crystal	symmetry	functional	result
M'-type lutetium tantalate	-	r2SCAN	cell volume V (Z = 2) 143.5 Å³; volume per atom 11.96 Å³
InB3P2Sb2	Cmm2, no. 35	PET-OMAD-S (machine-learned potential)	cell volume V (16 atoms) 292.3 Å³; volume per atom 18.27 Å³
TiNb2TaSi4	Pmm2, no. 25	PET-OMAD-S (machine-learned potential)	cell volume V 123.1 Å³; number of formula units Z 1
Ta2Ti4C3	P3m1, no. 156	r2SCAN+SOC	cell volume V (Z = 1) 120.1 Å³; volume per atom 13.35 Å³